Computed values

RbLa(SO<sub>4</sub>)<sub>2</sub> (P2/c) by r²SCAN -> field gradient Vzz (Rb) -3.15 ×10²¹ V/m², field gradient's asymmetry (Rb) 0.71, quadrupole coupling size (Rb) 10.2 MHz, highest NQR line (Rb) 5.50 MHz, field gradient Vzz (La) -6.87 ×10²¹ V/m², field gradient's asymmetry (La) 0.71
Cs<sub>2</sub>LaGdO<sub>4</sub> (P-3m1) by r²SCAN -> field gradient Vzz (Cs) -21.8 ×10²¹ V/m², field gradient's asymmetry (Cs) 0.00, quadrupole coupling size (Cs) 1.81 MHz, highest NQR line (Cs) 0.388 MHz, field gradient Vzz (La) 16.4 ×10²¹ V/m², field gradient's asymmetry (La) 0.00